Computed values

Task: estimate the r2SCAN result for PrAu2Si2 (space group I4/mmm).
Answer: Im ε_inter at ħω = 0.5 eV 5.6, Im ε_inter at ħω = 0.75 eV 21, Im ε_inter at ħω = 1 eV 27, Im ε_inter at ħω = 1.25 eV 26, Im ε_inter at ħω = 1.5 eV 19 and Im ε_inter at ħω = 2 eV 18

Q: What does r2SCAN and r2SCAN+rVV10 give for the silver copper indium telluride AgCu3In4Te8 (space group P1, #1)?
A: The static relative permittivity is 13.7.

Q: What does HSE06 with spin–orbit coupling give for valence-band holes in zinc telluride (space group P6422, #181)?
A: The Seebeck coefficient at 900 K and a carrier concentration of 1e+18 cm⁻³ is 571 μV/K, the Seebeck coefficient at 900 K and a carrier concentration of 1e+19 cm⁻³ is 374 μV/K, the Seebeck coefficient at 900 K and a carrier concentration of 1e+20 cm⁻³ is 187 μV/K and the Seebeck coefficient at 900 K and a carrier concentration of 1e+21 cm⁻³ is 56 μV/K.

Task: estimate the HSE06+BSE result for the barium silver aluminum fluoride BaAgAlF6 (space group P312, #149) (P = 6 GPa).
Answer: binding energy of the lowest Q = 0 exciton 2.259 eV, power reflection coefficient at 589 nm 4.820 % and index of refraction at 589 nm 1.563

Task: estimate the r2SCAN result for KLiSeO3·2H2O (space group P1, #1).
Answer: ⟨q_Bader⟩(K) 0.89 e, ⟨q_Bader⟩(Li) 0.90 e, ⟨q_Bader⟩(H) 0.63 e, ⟨q_Bader⟩(Se) 2.00 e and ⟨q_Bader⟩(O) -1.26 e

Task: estimate the r2SCAN with spin–orbit coupling result for electrons in SrScO(AsO4) (space group C2/c).
Answer: Seebeck coefficient at 600 K and a carrier concentration of 1e+18 cm⁻³ -499 μV/K, Seebeck coefficient at 600 K and a carrier concentration of 1e+19 cm⁻³ -304 μV/K and Seebeck coefficient at 600 K and a carrier concentration of 1e+20 cm⁻³ -129 μV/K

Q: What does r2SCAN+rVV10 with HSE06 band edges give for Gd2O3(110) on BaSrTi2O6(100) [perovskite (110)] (remark: 4f levels left out)?
A: The valence band offset ΔEv (positive if lower in BaSrTi2O6) is 0.02 eV and the conduction band offset ΔEc (positive if lower in BaSrTi2O6) is 2.11 eV.

Task: estimate the evGW0 from r2SCAN result for the lanthanum aluminum oxide La4Al6O15 (space group C2/c, #15).
Answer: minimum direct band gap (evGW0) 8.15 eV

Q: What does r2SCAN give for nickel diphosphide (space group Pnnm, #58)?
A: The real part of the dielectric function at 633 nm is 18 and the optical dielectric constant (imaginary part, 633 nm) is 30.

Task: estimate the r2SCAN+D3(BJ) result for AsLaSb (space group P-6m2, #187).
Answer: calculated band gap 0.00 eV

Q: What does r2SCAN+rVV10 with HSE06 band edges give for In_Se in indium(III) selenide (space group Cc, #9) (crystallographic site 4a located at 0.12, 0.42, 0.35) (remark: further charges may be stable)?
A: The charge-state transition level (+3/+2) referenced to the VBM is 0.05 eV, the charge-state transition level (+3/+2) under the CBM is 1.43 eV, the charge-state transition level (+2/+1) referenced to the VBM is 0.19 eV, the charge-state transition level (+2/+1) under the CBM is 1.29 eV, the charge-state transition level (+1/-1) referenced to the VBM is 1.37 eV and the charge-state transition level (+1/-1) under the CBM is 0.11 eV.

Task: estimate the r2SCAN result for BaZn2 (space group C2/m).
Answer: density of states at the Fermi energy 0.47 per eV per atom

Task: estimate the r2SCAN+U result for the thallium manganese chromium fluoride Tl3Mn2CrF9 (space group C2/m, #12).
Answer: energy above the convex hull 20 meV per atom, crystal density 6.85 g/cm3 and formation energy with SOC -2.482 eV per atom

Task: estimate the HSE06 with spin–orbit coupling result for electrons as charge carriers in B6F2Li2O9 (space group Cc, #9).
Answer: maximum power factor divided by relaxation time at 300 K 3.4 ×10¹⁰ W/(m K² s), maximum power factor divided by relaxation time at 600 K 9.3 ×10¹⁰ W/(m K² s) and maximum power factor divided by relaxation time at 900 K 15 ×10¹⁰ W/(m K² s)

Q: What does PBE0+SOC give for the cesium copper selenide CsCuSe (space group Cmcm, #63) ([100] axis strained uniaxially by +2.4%)?
A: The wavenumber of the lowest-lying optical phonon at the Brillouin zone centre (negative if imaginary) is 21.84 cm^-1.

Q: What does r2SCAN give for CaO6TeZn2 (space group R3, #146)?
A: The energy offset between the first and second valence bands is 0.00 eV.

Task: estimate the r2SCAN result for intermetallic FePd5Zn2 (space group Pbam, #55).
Answer: mean Fe Bader volume 10.4 Å³, mean Pd Bader volume 16.3 Å³ and mean Zn Bader volume 11.1 Å³

Q: What does r2SCAN give for iron monostannide (space group Pmma, #51)?
A: The Fe 3d partial density of states at the Fermi level per eV per Fe atom is 0.54, the Sn 5s partial density of states at the Fermi level per eV per Sn atom is 0.076 and the Sn 5p partial density of states at the Fermi level per eV per Sn atom is 0.29.

Q: What does r2SCAN with spin–orbit coupling give for the zinc gallium fluoride ZnGaF6 (space group R-3, #148)?
A: The total spin magnetisation (μ₀M_spin) is 0.13 T.

Task: estimate the OFR2 result for intermetallic V6PdPt (space group Pm-3, #200).
Answer: volume per atom 13.5 Å³ per atom

Task: estimate the r2SCAN+rVV10 result for a neutral In vacancy in InSbSe (space group Pm).
Answer: ΔM_tot per vacancy 0.00 μB

Q: What does r2SCAN give for intermetallic La2Ru3Co (space group R-3m, #166)?
A: The total magnetic moment per atom is 0.14 μB per atom.

Q: What does r2SCAN give for B6HoO18ScSr6 (space group R-3, #148)?
A: The root-mean-square displacement of Sr along one axis at 0 K is 0.041 Å, the root-mean-square displacement of Ho along one axis at 0 K is 0.032 Å, the root-mean-square displacement of Sc along one axis at 0 K is 0.040 Å, the root-mean-square displacement of B along one axis at 0 K is 0.053 Å and the root-mean-square displacement of O along one axis at 0 K is 0.060 Å.

Task: estimate the r2SCAN+rVV10 result for CsGeHgSe3 (space group C2/m, #12).
Answer: energy above the convex hull 39 meV per atom, cohesion energy 2.93 eV per atom, crystal density 5.56 g/cm3 and formation energy with SOC -0.651 eV per atom